Calculated properties

crystal	space group	system	method	result
Mo3Zn3C	Fd-3m	-	r2SCAN meta-GGA	ε′(633 nm) 2.9; ε2 at 633 nm 24
Cs5CuBi2	R-3m	-	r²SCAN+rVV10	hole effective mass mh* in the (001) plane 1.2 mₑ; hole effective mass along the c axis 0.88 mₑ
half-Heusler HfPdSn	F-43m	-	HSE06 hybrid DFT	computed direct gap Eg,dir 1.778 eV
triclinic bismuth nickelate(112) slab	-	O termination above O and 2 O	r²SCAN+U	γ_surf 0.91 J/m²